Computed values

crystal  symmetry  case  functional  remark  result
TiZrPbRaO6  P4mm, tetragonal  -  r²SCAN  -  titanium 3d occupation number per atom 2.0; occupied Ti 3d band center relative to the valence band maximum -3.49 eV; oxygen 2p occupation number per atom 5.0; occupied O 2p band center relative to the valence band maximum -2.38 eV
Al4ScCa  Pmma, orthorhombic  -  r²SCAN  -  formation energy from the elements -0.4 eV atom⁻¹
MnCoS4  P2_1/c, monoclinic  -  r²SCAN  -  net spin moment 0.4 μB per atom
Ir2TiCa  P4/mmm, tetragonal  193Ir Mössbauer resonance  r²SCAN  -  δ(Ir) relative to metallic Ir 1.26 mm/s
strontium yttrium oxide  Cmcm, orthorhombic  yttrium self-interstitial, growth conditions giving the lowest defect formation energy  r2SCAN with HSE06 band edges  further charges may be stable  defect formation energy at mid-gap 0.39 eV
MoV2Se4Te2  P-6m2, hexagonal  -  mBEEF  doubtful: it includes the strain energy of another functional's geometry  formation energy from the elements -0.6 eV atom⁻¹
Pt8CaBaB2  P6/mmm, hexagonal  -  r²SCAN  -  unscreened Drude plasma energy 3.81 eV; lowest principal unscreened plasma frequency 2.99 eV; first (lowest) plasmon energy 15.94 eV; plasmonic figure of merit −ε′/ε″ at 633 nm 0.08; solar absorptivity of the opaque material 42 %; luminous transmittance of a 10 nm thick film 24 %
Al4Co5  I4/mmm, tetragonal  -3% (001) biaxial strain  LDA  -  N(E) within ~0.2 eV of EF 1.189 states/eV per atom; spin polarization near the Fermi level -38.08 %; largest atomic spin magnetic moment 0.517 μB
MgZnS2  Pmc21  interstitial S  r2SCAN with HSE06 band edges  -  trap level Et − Ev (+2/+1) 0.13 eV; trap depth Ec − Et (+2/+1) 3.75 eV; trap level Et − Ev (+1/0) 0.57 eV; trap depth Ec − Et (+1/0) 3.31 eV; trap level Et − Ev (0/−2) 3.03 eV; trap depth Ec − Et (0/−2) 0.85 eV
CuBrCl3  P-1  -  r2SCAN+rVV10  -  absorption cross section per unit volume of a small sphere in water from 400 to 700 nm 13 μm²/μm³; absorption cross section per unit volume of a small sphere in water from 700 to 1350 nm 9.0 μm²/μm³
GaAlNH3Se3  P2_1, monoclinic  -  rev-vdW-DF2  -  energy per unit area required to peel a layer from the bulk 25.3 meV/Å²
Ta4Cd3HgO14  Pmna, orthorhombic  -  HSE06  -  formation energy from the elements -2.3 eV atom⁻¹
OsLiCl6  R-3, rhombohedral  -  HSE06  -  formation energy from the elements -0.8 eV atom⁻¹
F-43m YNiBi(110) on Pm-3m LaAlO3(110)  -  -  r2SCAN+rVV10  -  W_sep 1.64 J/m²; minimum distance across the interface d_min 2.03 Å; interface dipole potential 0.11 eV
CrLi5I8  Cmmm, orthorhombic  -  r2SCAN+U+rVV10  -  conduction-band density-of-states effective mass 2.5 m_e; conduction-band effective DOS at 300 K 9.6e+19 cm^-3; spacing of the two lowest conduction bands in the spin channel of the CBM 0.10 eV; energy offset to the CBM of the other spin channel 1.90 eV; hole effective mass mh* 1.6 m_e; density-of-states mass md* for holes 3.3 m_e
AlNi5Sc4  P4/mmm, tetragonal  -  r²SCAN  -  G-modulus 50.0 GPa; E 132 GPa; Poisson's ratio ν 0.32; D_calc 5.60 g cm⁻³; incompressibility K 124 GPa; universal anisotropic index 0.21